With r2SCANh, we obtain for O35STa12Y4 (Cm) a unit cell volume of 1295 Å³ and a number of formula units Z of 2.
Calculations on GaIn2Sb3 (P-4m2) with DFT-PBEsol yield a unit cell volume (Z = 2) of 390.6 Å³ and a volume per atom of 32.55 Å³.
With DFT-r2SCAN, we obtain for HRe3S4 (C2/m) a unit cell volume of 625.9 Å³ and a number of atoms in the cell of 32.
Calculations on Bi12O20Pb sillenite with DFT-r2SCAN yield a unit cell volume (66 atoms) of 1091 Å³ and a volume per atom of 16.53 Å³.
With DFT-r2SCAN, we obtain for ScRh2Sn (Fm-3m) a unit cell volume of 263.7 Å³ and a number of formula units Z of 4.
With rev-vdW-DF2, we obtain for Sb2Se2Te (R3m) a unit cell volume (hexagonal axes, 15 atoms) of 434.2 Å³.
With DFT-r2SCAN, we obtain for CuP3Si4 (Amm2) a unit cell volume of 294.6 Å³ and a number of formula units Z of 2.
Calculations on InGaN2 (Pna21) with r2SCAN+rVV10 yield a unit cell volume of 211.4 Å³, a number of formula units Z of 4 and a volume per atom of 13.21 Å³.
Calculations on AlCuMo2 (P4/mmm) with DFT-PBE yield a unit cell volume of 58.59 Å³, a number of formula units Z of 1 and a volume per atom of 14.65 Å³.
With DFT-r2SCAN, we obtain for ordered Mg0.8Zn0.2O (P-1) a unit cell volume of 187.6 Å³ and a number of atoms in the cell of 20.
Calculations on beta-Sn (I41/amd) with GFN1-xTB (tight binding) yield a unit cell volume (4 atoms) of 88.91 Å³.
With r2SCAN+D3(BJ), we obtain for SSe3SnTi (P3m1) a unit cell volume of 140.1 Å³ and a number of atoms in the cell of 6.
Calculations on ordered Si1.5Sn0.5C (Cm) with DFT-PBEsol yield a unit cell volume of 186.6 Å³ and a number of atoms in the cell of 12.
Calculations on Ca2MoO5 (C2) with DFT-PBEsol yield a unit cell volume of 236.2 Å³ and a number of atoms in the cell of 16.
Calculations on BeCdSeTe (P-4m2) with DFT-PBEsol yield a unit cell volume (8 atoms) of 198.4 Å³.
Calculations on Au3Ga4RhY2 (P-4m2) with DFT-r2SCAN yield a unit cell volume (10 atoms) of 188.9 Å³.